Simulation summary

Crystal & Symmetry & Functional & Remark & Result \\
\hline
rhombohedral YCeN$_{2}$ & R-3m & r2SCAN meta-GGA & the magnetic order is undecided & net moment 0.66 μB per formula unit \\
SmY & P63/mmc & PW91 & not the ground state & net moment 6.61 μB per formula unit \\
MnTa2O6 & P42/mnm & DFT (PBE) & other calculations of this phase find no net moment & net magnetic moment 5.00 μB per formula unit \\
cubic InAgLi$_{2}$ & F-43m & DFT (PBE) & - & total magnetic moment 0.00 μB/formula unit \\
orthorhombic Mg$_{2}$YLa$_{6}$ & Fmmm & r2SCAN meta-GGA & - & net magnetic moment per formula unit 1.43 μB \\
Ti2O2(PO4) & C2/m & r²SCAN+U & - & magnetic moment 0.00 μB per formula unit \\
Ca2VO4 & P21/c & r²SCAN+U & - & total magnetic moment 0.00 μB per formula unit \\
KLuMg2Pb2 & P4/nmm & r2SCAN meta-GGA & - & net magnetic moment 0.00 μB/formula unit \\
monoclinic Ir$_{3}$Co$_{3}$Nb$_{2}$ & Pm & r2SCAN meta-GGA & - & total magnetic moment 0.00 μB/formula unit \\
TbLu3Fe4Si8 (terbium lutetium iron silicide) & #6 & r2SCAN meta-GGA & 4f moments left out & total spin moment 0.00 μB/formula unit \\
tetragonal In$_{3}$ZrSc$_{2}$ & P4/mmm & r2SCAN meta-GGA & - & net moment 0.00 μB per formula unit \\
scacchite (MnCl2) & R-3m & PBE+U & not the ground state & net moment per formula unit 5.00 μB \\